Computed values

ScInCrO6 in Fmm2 / r2SCAN meta-GGA / volume of the unit cell: 432.8 Å³ / number of atoms in the cell: 36 / volume per atom: 12.02 Å³
BiSc₄Sb₃Se₄ in I4mm, tetragonal / N12 / unit cell volume: 552.4 Å³ / number of formula units Z: 2
C15 HfV2 in Fd-3m / r2SCAN meta-GGA / cell volume (24 atoms): 386.9 Å³
fluorite CeO₂ / GGA-PBEsol / cell volume (12 atoms): 157.3 Å³ / volume per atom: 13.11 Å³
C16H17ClO2Sn in Cc / r²SCAN+rVV10 / conventional cell volume (148 atoms): 1557 Å³
AuCaO₂ in C2/m, monoclinic / GGA-PBEsol / unit-cell volume (Z = 4): 220.2 Å³
ordered Sn₀.₇₅Si₀.₂₅ in P4̄m2, tetragonal / r2SCAN meta-GGA / volume of the conventional unit cell (4 atoms): 124.7 Å³ / volume per atom: 31.16 Å³
Ta2S in I4/mmm / vdW-DF3-opt2 / volume of the conventional unit cell: 222.6 Å³ / number of atoms in the cell: 12